We ran MACE-MPA-0+D3(BJ) (machine-learned potential) on monoclinic La4Y2O9 in C2/m and found that its unit cell volume (30 atoms) is 458.3 Å³.

We ran MACE-MPA-0 (machine-learned potential) on GaAl2P3 in I-4m2 and found that its volume of the unit cell (Z = 2) is 249.3 Å³ and its volume per atom is 20.78 Å³.

When tetragonal TaCo2B2 in I4/mmm is calculated with r²SCAN, the unit cell volume (10 atoms) is 94.70 Å³.

We ran r²SCAN+rVV10 on Sc4MnCo6Si in P-3m1 and found that its unit-cell volume is 160.3 Å³ and its number of atoms in the cell is 12.

We ran MACE-MPA-0 (machine-learned potential) on orthorhombic AuCuIn8 in C222 and found that its unit cell volume is 495.8 Å³ and its number of formula units Z is 2.

When orthorhombic SrMn2Si2 in Fmmm is calculated with PBEsol, the volume of the unit cell is 339.6 Å³ and the number of formula units Z is 4.

When monoclinic Ba6RhZn2 in P2_1/c is calculated with r²SCAN, the unit-cell volume is 810.2 Å³ and the number of formula units Z is 2.

We ran PBEsol on monoclinic Cs2NbSbW2O12 in C2/m and found that its unit cell volume (36 atoms) is 555.7 Å³.

When ZrNbC2 in R-3m is calculated with PBEsol, the unit-cell volume (hexagonal axes, Z = 3) is 141.5 Å³.

When orthorhombic Cs3Ni2F10 in Pmmm is calculated with r²SCAN+U, the unit cell volume (15 atoms) is 337.8 Å³.

We ran r²SCAN on rhombohedral Mg4Ag3Bi in R-3m and found that its unit cell volume (hexagonal axes) is 494.2 Å³, its number of formula units Z is 3 and its volume per atom is 20.59 Å³.

We ran PBEsol on purple plague (Al2Au) in Fm-3m and found that its cell volume is 216.1 Å³ and its number of formula units Z is 4.

We ran r²SCAN on tetragonal Hf5Ru4Pd in P4/mmm and found that its volume of the unit cell is 171.4 Å³, its number of formula units Z is 1 and its volume per atom is 17.14 Å³.

We ran Stillinger-Weber (force field) on orthorhombic Cd3ZnSSe3 in Amm2 and found that its unit cell volume is 409.5 Å³ and its number of formula units Z is 2.

When orthorhombic Pd5Sn in Pmmn is calculated with PBEsol, the volume of the unit cell (12 atoms) is 183.2 Å³.

We ran LAK on tetragonal SrCdCr2O8 in I-4m2 and found that its unit cell volume (24 atoms) is 350.3 Å³.